Q: What does r2SCAN+DMFT at 600 K with a fixed double counting give for Ti<sub>3</sub>ZnO (Cmcm)?
A: The magnetic-ion character at the poorer band edge in DMFT, set to 0 if gapless or if a wide band determines the gap is 0.00 %.

Task: estimate the PET-OMat-S (machine-learned potential) result for Ca<sub>2</sub>SnSe<sub>3</sub> (P-3m1).
Answer: cell volume per atom 27.3 Å³/atom

Q: What does DFT (r2SCAN) give for Rb<sub>2</sub>LiPbF<sub>6</sub> (R-3m)?
A: The average Bader volume of Rb is 26.2 Å3, the average Bader volume of Li is 3.2 Å3, the average Bader volume of Pb is 17.4 Å3 and the average Bader volume of F is 17.1 Å3.

Q: What does r2SCAN+rVV10 with HSE06 band edges give for β-Ba<sub>2</sub>TiO<sub>4</sub>(10-1) on orthorhombic LiB<sub>3</sub>O<sub>5</sub>(100)?
A: The VBO (Ba<sub>2</sub>TiO<sub>4</sub> − LiB<sub>3</sub>O<sub>5</sub>) is 1.13 eV and the CBO (Ba<sub>2</sub>TiO<sub>4</sub> − LiB<sub>3</sub>O<sub>5</sub>) is -1.52 eV.